- RbNaMgO2 (C2/c, monoclinic), +1.5% (001) biaxial strain: DFT-PBEsol lowest optical phonon frequency at Γ (imaginary shown as negative) 48.32 cm-1, average electronic part of the relative permittivity 3.099, directionally averaged long-wavelength refractive index 1.760
- Mg3HgZn4Se8 (P3m1): DFT (r2SCAN) lowest optical phonon frequency at Γ (imaginary shown as negative) 18.02 cm-1, κL perpendicular to c at room temperature 4.512 W/m·K
- Ti2NbGe6 (C222): PET-MAD-S 1.6 (machine-learned potential) lowest optical phonon frequency at Γ (imaginary shown as negative) 106.9 cm-1
- 1T-Li2NiO2: hybrid DFT (HSE06) lowest optical phonon frequency at Γ (imaginary shown as negative) 275.8 cm-1
- Na2PbGeSe4 (Cm, monoclinic), +2.25% (010) biaxial strain: hybrid DFT (HSE06) lowest optical phonon frequency at Γ (imaginary shown as negative) 29.28 cm-1
- TaW6Mo (P4/mmm, tetragonal): SevenNet-0 (machine-learned potential) lowest optical phonon frequency at Γ (imaginary shown as negative) 56.37 cm-1
- Sc3Pt2Al (Immm): hybrid DFT (HSE06) lowest optical phonon frequency at Γ (imaginary shown as negative) 52.53 cm-1
- Bi2CrInO6 (R3): DFT (r2SCAN) lowest optical phonon frequency at Γ (imaginary shown as negative) 77.44 cm-1
- Ti4TaCo3 (P4/mmm, tetragonal), +1.6% axial strain in the [110] direction: hybrid DFT (HSE06) lowest optical phonon frequency at Γ (imaginary shown as negative) 68.48 cm-1
- Ti2NiAu (P4mm): DFT-PBEsol lowest optical phonon frequency at Γ (imaginary shown as negative) 129.6 cm-1
- AgMg2Ga (R3m, rhombohedral): PET-MAD-S 1.6 (machine-learned potential) lowest optical phonon frequency at Γ (imaginary shown as negative) 63.02 cm-1
- Mo2CoB2 (Immm), +0.5% biaxial strain in the (001) plane: DFT (r2SCAN) lowest optical phonon frequency at Γ (imaginary shown as negative) 217.2 cm-1